| Compound | Space group | Theory | Calculated excess of the least direct gap over the band gap by DD-RSH-CAM [eV] |
|---|---|---|---|
| monoclinic Ca2 O8 Si3 | No. 12 | DD-RSH-CAM | 0.30 |
| protoenstatite (MgSiO3) | - | DD-RSH-CAM | 0.00 |
| orthorhombic Al3 N4 Sc1 | No. 38 | DD-RSH-CAM | 0.21 |